Computed values

Compound	Theory	Separation work [J/m^2]	Smallest cross-interface atomic separation [Å]	Interface dipole (ID) [eV]
rhombohedral SrZrN$_2$ (10$\bar{1}$4)/orthorhombic BaZnF$_4$ (010)	r2SCAN+rVV10	0.61	2.46	0.06